First-principles data

- Ba3O2(O2) (P63mc), (10-10) surface: r2SCAN γ_surf 0.50 J m⁻²
- monoclinic Cs2NiP2S6 (#14): r²SCAN+rVV10 ⟨μ_spin(Ni)⟩ including induced moments 2 μ_B
- hexagonal Sr2Pt3Zn (#194): r2SCAN volume-normalized absorption cross section of a small nanosphere in water (400–700 nm) 16 μm²/μm³, volume-normalized absorption cross section of a small nanosphere in water (700–1350 nm) 8.1 μm²/μm³
- monoclinic La4N2Te2Se (#12), at 600 K: r²SCAN+rVV10 50% quantile of the κL-weighted phonon frequency distribution 51 cm^-1, 90% quantile of the κL-weighted phonon frequency distribution 342 cm^-1
- tetragonal La2ZrRh4Sb3 (#115): r2SCAN (remark: metallic, and in good metals electrons carry most of the heat) Pugh ratio (K/G) 4.05, compressional wave velocity 4.15 km/s, speed of sound (transverse waves) 1.79 km/s, Debye sound velocity vD 2.02 km/s, Debye characteristic temperature 216 K, κph,min 0.55 W m-1 K-1
- monoclinic Sr5SnSe6 (#12), free carriers (electrons): HSE06 with spin–orbit coupling peak thermoelectric power factor per relaxation time at 300 K 10 ×10¹⁰ W/(m K² s), peak thermoelectric power factor per relaxation time at 600 K 28 ×10¹⁰ W/(m K² s), peak thermoelectric power factor per relaxation time at 900 K 45 ×10¹⁰ W/(m K² s)
- tetragonal Li4In11Sb (#139): r²SCAN+rVV10 shear modulus G 12 GPa, elastic modulus (E) 34 GPa
- Hg2Ge2AsP3 (C2), Ge on Hg's site: r²SCAN with HSE06 band edges (+/2+) defect level above the top of the valence band 0.48 eV, (+/2+) defect level below the bottom of the conduction band 0.01 eV, (0/+) defect level above the top of the valence band 0.49 eV, (0/+) defect level below the bottom of the conduction band 0.00 eV
- tetragonal Ba2Au4Ga3Si (#115): r2SCAN product of resistivity and electron mean free path along the least favourable axis 56.2 ×10⁻¹⁶ Ω m²
- La2CoSn4 (Amm2): r2SCAN ⟨μ_spin(Co)⟩ including induced moments 1.32 μ_B
- monoclinic CuUBr6 (#5): r²SCAN+U+rVV10 net spin moment 0.00 Bohr magnetons per atom
- Ca3SiF2 (Cmcm): optB86b-vdW orientationally averaged effective hole mass (harmonic average) 0.450 m_0